Calculated properties

triclinic Co2Cu2In2BiSb in P1, #1, P1 order with 50% unlike pairs | SevenNet-l3i5 (machine-learned potential) | energy relative to the Pm ordering: -6.767 meV per atom